Simulation summary

Compound & Space group & Method & Result \\
\hline
sodium orthovanadate (Na3VO4) & Pnma, No. 62 & a learned potential, harmonic, on a structure that the potential relaxed and DFT didn't & lowest zone-center optical phonon frequency (MLIP, imaginary shown as negative) 65 1/cm; maximum phonon frequency at Γ from a machine-learned interatomic potential (no NAC) 915 1/cm; lowest phonon frequency at cell-doubling wavevectors from a machine-learning potential (negative if imaginary) 51 1/cm; maximum phonon frequency (machine-learning potential) 946 1/cm; first moment of the normalised phonon DOS from a machine-learned potential 327 1/cm; upper-to-lower edge frequency ratio of the lowest phonon band gap (machine-learning potential, 1 if no gap) 1.11 \\
Ge2(OH)Br & Cm & r2SCAN+rVV10, averaged at 300 K & avg. m_h* 0.18 m0 \\
NaBeP & Pnma, No. 62 & r²SCAN & total magnetic moment per atom 0.00 μ_B/atom \\
4H-BaRhO3 & P63/mmc & r²SCAN & centroid of the occupied O p-projected density of states -3.62 eV \\